According to HSE06, C6H13CdNO9 (P2_1) has a theoretical min. direct gap of 6.46 eV and a theoretical band gap with SOC of 6.39 eV. According to r²SCAN+SOC, a neutral Ga vacancy in Zr4GaAl (P4/mcc) (24-atom cell) has an electronic density of states near the Fermi level (within about 0.4 eV) of 1.019 states/eV per atom. According to r²SCAN, Sc$_{6}$Ir$_{5}$Zn (Immm) has an electric field gradient V$_{zz}$ at Zn of -1.54 ×10²¹ V/m², a Zn quadrupolar asymmetry parameter η$_{Q}$ of 0.10, a magnitude of the Zn quadrupole coupling constant of 4.55 MHz and a highest nuclear quadrupole resonance frequency of zinc of 1.36 MHz. According to r²SCAN, Ca$_{3}$Ir$_{2}$Zn (R$\bar{3}$c) has a worst-axis ρ$_{0λ}$ of 51.3 ×10⁻¹⁶ Ω m².